monoclinic Rh3In2Sn2 [C2/m, monoclinic] was studied in DFT (r2SCAN), where its net spin moment equals 0.00 Bohr magnetons per atom.

Within DFT (r2SCAN), orthorhombic TiAuB [Cmcm, orthorhombic] is found to have a theoretical band gap with SOC of 0.00 eV.

Ni2TiIn [Fm-3m] was studied in DFT (r2SCAN), where its bulk modulus B0 equals 164 GPa.

The H_i defect in monoclinic TiSn9O20 [C2/m, monoclinic] was studied in r2SCAN with HSE06 band edges (remark: further charges may be stable), where its E_ZPL (hole capture, initial charge 0) equals 2.83 eV, its Franck–Condon shift for hole capture at charge 0 equals 0.77 eV, its ⟨ħω⟩ (h⁺ capture, initial q = 0) equals 76 meV, its S (Huang–Rhys, lower bound) for h⁺ capture at q = 0 equals 10.0, its classical NMP hole-capture barrier (initial charge state 0) equals 1.39 eV and its peak emission energy Eem for hole capture at charge 0 (if radiative) equals 2.06 eV.

orthorhombic SrZnSb2 [Pnma, orthorhombic] was studied in r2SCAN+rVV10, where its nearest-neighbour bond length d(Zn–Sb) equals 2.74 Å, its shortest Sb–Sb distance equals 2.92 Å and its nearest-neighbour bond length d(Sr–Sb) equals 3.40 Å.

Within r2SCAN+rVV10 with HSE06 band edges, manganese selenide (100) [Fm-3m] covered by cobalt disilicide (110) [Fm-3m] (remark: this method failed a lab check: a barrier's change between two metals on one substrate) is found to have a ΦBn of 1.48 eV and a ΦBp of 0.72 eV.

orthorhombic CoFeCrO4 [Imma, orthorhombic] (temperature: 300 K) was studied in r2SCAN+U, where its median mean free path of heat-carrying phonons equals 150 nm, its median vg of heat-carrying phonons equals 3.8 km s⁻¹ and its median phonon scattering time for heat-carrying modes equals 33 ps.

MnPSe3 [C2/m] (at 600 K) was studied in r2SCAN+rVV10, where its percentage ratio of third-order to harmonic forces under classical thermal sampling equals 24, its percent of heat-carrying phonon scattering due to four-phonon processes equals 14 and its percentage of lattice thermal conductivity from wave-like tunnelling equals 10.

Within DFT (r2SCAN), hexagonal MgRh6P4 [P-6m2, hexagonal] is found to have an interband contribution to ε2 at 3 eV of 17 and an interband contribution to ε2 at 5 eV of 10.

Within hybrid DFT (HSE06), ferroelectric orthorhombic HfO2 is found to have a theoretical Eg of 6.01 eV. Experiment gives HfO2 (phase not stated) a band gap of 6.0 eV (gate oxide).

monoclinic SrAlNbO5 [C2/c, monoclinic] was studied in DFT (r2SCAN), where its density ρ equals 4.49 g/cm3, its energy relative to competing phases equals 21 meV/atom and its cohesive energy Ec equals 6.47 eV per atom.

a tetragonal CuGaGeSiP4(2 1 1) slab [I-4, tetragonal] was studied in DFT (r2SCAN), where its γ_surf equals 1.03 J/m².

CaRhPdIn [F-43m] was studied in DFT (r2SCAN), where its reflectance at a wavelength of 450 nm equals 53 %, its reflectance at a wavelength of 550 nm equals 55 %, its reflectance at a wavelength of 633 nm equals 54 % and its reflectance at a wavelength of 650 nm equals 55 %.

Within r2SCAN shifted to the HSE06 gap, tetragonal Ba3Br2F4 [I4/mmm, tetragonal] is found to have a long-wavelength limit of the optical refractive index n∞ of 1.70, a high-frequency dielectric constant ε∞ of 2.88, an optical constant n at 589 nm of 1.72, a long-wavelength refractive-index anisotropy of 0.018, a 589 nm birefringence of 0.020 and an Abbe value of 48.

rhombohedral Li3Mg5PbSb3 [R3m, rhombohedral] was studied in r2SCAN shifted to the HSE06 gap+SOC, where its theoretical blueshift of the absorption onset from the bandgap equals 0.90 eV, its energy at which direct absorption first reaches 10 per micrometre equals 2.03 eV, its direct-transition absorption coefficient α(589 nm) equals 13 per μm and its ideal solar cell efficiency η (thickness L = 0.5 μm, direct absorption) equals 1.6 %.

SrZrN2 [P4/nmm] was studied in DFT (r2SCAN), where its mean Bader atomic volume of strontium equals 19.1 Å³, its mean Bader atomic volume of zirconium equals 11.8 Å³ and its mean Bader atomic volume of nitrogen equals 18.6 Å³.